Calculated properties

We ran r2SCAN meta-GGA on tetragonal ZrV2N in P4/nmm and found that its min. optical phonon freq. at Γ (imag. as negative) is 89.89 cm⁻¹.
We ran MACE-MPA-0+D3(BJ) (machine-learned potential) on orthorhombic CuGeO3 in Pmma (remark: not the ground state) and found that its min. optical phonon freq. at Γ (imag. as negative) is 56.68 cm⁻¹.
When cubic Rh7Ga in Fm-3m is calculated with HSE06 hybrid DFT, the min. optical phonon freq. at Γ (imag. as negative) is 124.1 cm⁻¹.
When Be2CuAlTe4 in I-42m is calculated with DFT (PBEsol), the min. optical phonon freq. at Γ (imag. as negative) is 74.57 cm⁻¹, the ⟨ε∞⟩ is 8.662 and the isotropically averaged refractive index n(λ → ∞) is 2.943.
When trigonal AcScTeO6 in P312 is calculated with DFT (PBEsol), the min. optical phonon freq. at Γ (imag. as negative) is 90.64 cm⁻¹, the ⟨ε∞⟩ is 3.955, the isotropically averaged refractive index n(λ → ∞) is 1.989 and the extraordinary minus ordinary refractive index is -0.115.
We ran rev-vdW-DF2 on fluorite-type PtAl2 in Fm-3m (-2.4% uniaxial strain along [111]) and found that its min. optical phonon freq. at Γ (imag. as negative) is 231.6 cm⁻¹.
We ran HSE06 hybrid DFT on tetragonal Ag2Pd3Zn in P4/mmm and found that its min. optical phonon freq. at Γ (imag. as negative) is 78.98 cm⁻¹.
We ran EAM (force field) on monoclinic CuPtAg4 in C2/m and found that its min. optical phonon freq. at Γ (imag. as negative) is 67.84 cm⁻¹.
When trigonal CaLaPd2Sb2 in P-3m1 (on the lattice of BaLaPd2Sb2) is calculated with r2SCAN meta-GGA, the min. optical phonon freq. at Γ (imag. as negative) is 36.84 cm⁻¹.
We ran DFT (PBEsol) on InF3 in R-3c (+1.5% biaxial strain in the (0001) plane) and found that its min. optical phonon freq. at Γ (imag. as negative) is 104.1 cm⁻¹, its ⟨ε∞⟩ is 2.318, its isotropically averaged refractive index n(λ → ∞) is 1.523 and its extraordinary minus ordinary refractive index is 0.012. In the lab, unstrained InF3 (R-3c) shows a refractive index of 1.453 (at 589 nm, only one index listed).
When trigonal B4P3Sb in P3m1 is calculated with r2SCAN meta-GGA, the min. optical phonon freq. at Γ (imag. as negative) is 110.5 cm⁻¹.
We ran DFT (PBEsol) on monoclinic Ti2MoAl2 in C2/m and found that its min. optical phonon freq. at Γ (imag. as negative) is 151.2 cm⁻¹, its λep is 0.455 and its electron mean free path at 300 K is 3.632 nm.
When hexagonal MgPd5 in P-62m is calculated with SevenNet-0 (machine-learned potential), the min. optical phonon freq. at Γ (imag. as negative) is 69.96 cm⁻¹.
When Si in Ia-3 (+3% uniaxial strain along [001], other dimensions held) is calculated with modified Tersoff (force field), the min. optical phonon freq. at Γ (imag. as negative) is 115.1 cm⁻¹.
When orthorhombic BeHg3S2Se2 in Fmm2 (+2% biaxial strain in the (001) plane, other dimensions held) is calculated with DFT (PBEsol), the min. optical phonon freq. at Γ (imag. as negative) is 25.88 cm⁻¹.
When monoclinic Al5BN5P in Cm is calculated with PET-MAD-S 1.6 (machine-learned potential), the min. optical phonon freq. at Γ (imag. as negative) is -321.7 cm⁻¹.
When rhombohedral HgCd3S2Se2 in R3m is calculated with DFT (PBEsol), the min. optical phonon freq. at Γ (imag. as negative) is 22.19 cm⁻¹.
When hexagonal In2CoSn in P63/mmc is calculated with DFT (PBEsol), the min. optical phonon freq. at Γ (imag. as negative) is 44.35 cm⁻¹.
When tetragonal Li2BeSiSe4 in I-4 is calculated with PET-OMAD-S (machine-learned potential), the min. optical phonon freq. at Γ (imag. as negative) is 72.44 cm⁻¹.
When cubic Ti6CuPd in Pm-3 is calculated with EAM (force field), the min. optical phonon freq. at Γ (imag. as negative) is 64.66 cm⁻¹.
When WAl5 in R32 (+3.6% uniaxial strain along [1-100]) is calculated with DFT (PBEsol), the min. optical phonon freq. at Γ (imag. as negative) is 139.9 cm⁻¹.
We ran PET-OMAD-S (machine-learned potential) on monoclinic CdLaCuAsP in Cm and found that its min. optical phonon freq. at Γ (imag. as negative) is 40.18 cm⁻¹.
When γ'-MoC (at 8 GPa) is calculated with DFT (PBEsol), the min. optical phonon freq. at Γ (imag. as negative) is 155.5 cm⁻¹.
When tetragonal Ga2Se2Te in I41md (-0.5% uniaxial strain along [001]) is calculated with r2SCAN meta-GGA, the min. optical phonon freq. at Γ (imag. as negative) is 45.18 cm⁻¹, the ⟨ε∞⟩ is 6.266, the isotropically averaged refractive index n(λ → ∞) is 2.503 and the extraordinary minus ordinary refractive index is -0.097.
When monoclinic MgAlSiN3 in P21 is calculated with DFT (PBEsol), the min. optical phonon freq. at Γ (imag. as negative) is 232.9 cm⁻¹, the ⟨ε∞⟩ is 4.469 and the isotropically averaged refractive index n(λ → ∞) is 2.114.
When monoclinic BaSr2NiO4 in C2/c (at 2.5 GPa) is calculated with MACE-MPA-0+D3(BJ) (machine-learned potential), the min. optical phonon freq. at Γ (imag. as negative) is 60.11 cm⁻¹.
We ran HSE06 hybrid DFT on ZrIn2Ga in I4/mmm and found that its min. optical phonon freq. at Γ (imag. as negative) is 88.46 cm⁻¹.
We ran r2SCAN meta-GGA on orthorhombic Ag2ZnSiS2Se2 in Fmm2 (on the lattice of Ag2CdSiS2Se2) and found that its min. optical phonon freq. at Γ (imag. as negative) is 44.22 cm⁻¹.
When Sr2RuPt3Si4 in P-4m2 is calculated with PET-OMat-S (machine-learned potential), the min. optical phonon freq. at Γ (imag. as negative) is 66.54 cm⁻¹.
When rhombohedral Pb2TeBr2 in R-3m is calculated with r²SCAN+rVV10, the min. optical phonon freq. at Γ (imag. as negative) is 41.01 cm⁻¹.
When orthorhombic Ta2FeCoNi4 in Cmmm is calculated with DFT (PBEsol), the min. optical phonon freq. at Γ (imag. as negative) is 90.62 cm⁻¹.
We ran MACE-MPA-0 (machine-learned potential) on Cs4RbCuO2Te in P4/mmm and found that its min. optical phonon freq. at Γ (imag. as negative) is 28.49 cm⁻¹.